DFT results

With r²SCAN+rVV10, we obtain for Pb1 Pt2 Te3 (P-3m1, no. 164) a net magnetic moment of 0.00 μB per formula unit.
With r²SCAN, we obtain for Hf4Zr2N5 (C2/m) a net magnetic moment of 0.00 μB per formula unit.
With r²SCAN, we obtain for Co1 Rh1 (Pnma, no. 62) (remark: another spin order may be lower) a net magnetic moment of 2.94 μB per formula unit.
With r²SCAN, we obtain for Cl1 Rh1 S1 (R-3m, no. 166) a net magnetic moment of 0.00 μB per formula unit.